DFT results

a hydrogen-like model (on r²SCAN+rVV10's band mass) run on PbBi2Se4 (R-3m), Se vacancy (remark: a hydrogen-like estimate) finished: distance of the deepest anion-vacancy transition level from the closest band edge in DD-RSH-CAM = 0.00 eV, depth of the defect donor level below the conduction band edge (DD-RSH-CAM functional) = 0.00 eV